DFT results

We ran r²SCAN+rVV10 on the Au(111)/Ta-terminated Ta₂B(001) interface and found that its work of separation is 4.09 J/m², its work of adhesion (at most twice the metal's surface energy) is 2.45 J/m², its contact angle is 0 degrees and its spacing is 2.28 Å.
We ran r²SCAN+rVV10 on a film of cubic ZrRh₃(100) on monoclinic Al₂O₃(100) (remark: this method failed a lab check: work of separation) and found that its work of separation is 1.51 J/m².
When P-6m2 LiPd(0001) on P63/mcm Ti5Si3(0001) is calculated with r²SCAN+rVV10, the work of separation is 4.06 J/m², the shortest distance across is 2.42 Å and the contact potential is 2.38 eV.
We ran r²SCAN+rVV10 on Pm-3m Ca3SnO(100) on F-43m SiC(100) and found that its work of separation is 2.41 J/m², its shortest distance across is 1.60 Å and its interface dipole is -2.87 eV.